First-principles data

Within r²SCAN+rVV10, ordered Ta0.5Nb0.5S2 [No. 187] is found to have a dNN(Ta–S) of 2.47 angstrom and a dNN(Nb–S) of 2.48 angstrom.
Within DFT (r2SCAN), intermetallic LaTaSn [No. 129] is found to have a dNN(Ta–Sn) of 2.92 angstrom and a dNN(La–Sn) of 3.21 angstrom.
the lanthanum chloride La2Cl3 [No. 12] was studied in r²SCAN+rVV10, where its dNN(La–Cl) equals 2.85 angstrom.
Na2SrMgBi2 [Pmc21] was studied in r²SCAN+rVV10, where its dNN(Mg–Bi) equals 2.92 angstrom, its dNN(Na–Bi) equals 3.12 angstrom and its dNN(Sr–Bi) equals 3.34 angstrom.
Within DFT (r2SCAN), the francium radium zinc fluoride Fr2RaZn3F12 [No. 166] is found to have a dNN(Zn–F) of 1.88 angstrom, a dNN(Ra–F) of 2.74 angstrom and a dNN(Fr–F) of 2.96 angstrom.
Within r²SCAN+U, MnCO3 [No. 62] is found to have a dNN(C–O) of 1.28 angstrom and a dNN(Mn–O) of 2.18 angstrom.
Au2HfIn [P4/mmm] was studied in DFT (r2SCAN), where its dNN(Au–Hf) equals 2.91 angstrom and its dNN(Au–In) equals 3.01 angstrom.
Na4Sc3US8 [R-3m] was studied in DFT (r2SCAN), where its dNN(Sc–S) equals 2.62 angstrom, its dNN(U–S) equals 2.74 angstrom and its dNN(Na–S) equals 2.80 angstrom.
Within r²SCAN+U, Mg2TaMoO6 [P21/m] is found to have a dNN(Ta–O) of 1.95 angstrom, a dNN(Mg–O) of 1.99 angstrom and a dNN(Mo–O) of 2.10 angstrom.
Within DFT (r2SCAN), Ba3La3Ti4NbO18 [R3m] is found to have a dNN(Ti–O) of 1.83 angstrom, a dNN(Nb–O) of 1.87 angstrom, a dNN(La–O) of 2.43 angstrom and a dNN(Ba–O) of 2.72 angstrom.
Within DFT (r2SCAN), In [Fmmm] is found to have a closest In–In contact distance of 3.05 angstrom.
Within r²SCAN+rVV10, C14H15FN4O4 [P-1] is found to have a dNN(H–N) of 1.01 angstrom, a dNN(C–H) of 1.08 angstrom, a dNN(C–O) of 1.23 angstrom, a dNN(C–N) of 1.33 angstrom, a closest C–C contact distance of 1.35 angstrom and a dNN(C–F) of 1.35 angstrom.
Within r²SCAN+rVV10, the barium iridium tin nitride Ba2IrSnN [No. 123] is found to have a dNN(Ir–N) of 1.86 angstrom, a dNN(Ba–N) of 3.01 angstrom and a dNN(Ba–Sn) of 3.54 angstrom.
Within DFT (r2SCAN), BaPd2InSb [P4/nmm] is found to have a dNN(Pd–Sb) of 2.69 angstrom, a dNN(Pd–In) of 2.76 angstrom and a dNN(Ba–Pd) of 3.52 angstrom.
the cesium europium iodide CsEuI3 [No. 127] was studied in r²SCAN+rVV10, where its dNN(Eu–I) equals 3.18 angstrom and its dNN(Cs–I) equals 3.89 angstrom.
green phase BaHo2CuO5 was studied in DFT (r2SCAN), where its dNN(Cu–O) equals 1.97 angstrom, its dNN(Ho–O) equals 2.26 angstrom and its dNN(Ba–O) equals 2.60 angstrom.